DFT results

## Sr$_2$InAl (space group No. 38)
DFT-r2SCAN results
resistivity–mean free path product along the worst axis: 68.1 ×10⁻¹⁶ Ω m²